DFT-r2SCAN run on Al2Ru3Mo (space group P4/mmm) finished: unit cell volume = 82.63 Å³, number of atoms in the cell = 6, volume per atom = 13.77 Å³
DFT-r2SCAN run on RbNaIn2Te4 (space group I422) finished: conventional cell volume = 557.8 Å³, number of atoms in the cell = 16